First-principles data

At the PBEsol level, TaRuSe₄ (tantalum ruthenium selenide) (P2₁/c, No. 14) shows a unit cell volume (12 atoms) of 232.6 Å³.
At the SevenNet-l3i5 (machine-learned potential) level, CoNiSi₄ (cobalt nickel silicide) (P4/mmm, No. 123) shows a cell volume V of 77.81 Å³ and a number of formula units Z of 1.
At the r²SCAN+rVV10 level, TaSCl (R3m, No. 160) shows a unit cell volume (hexagonal axes) of 172.3 Å³ and a number of formula units Z of 3.
According to r2SCAN, LaTaO4 (P-4m2) has a unit cell volume (Z = 1) of 75.25 Å³ and a volume per atom of 12.54 Å³.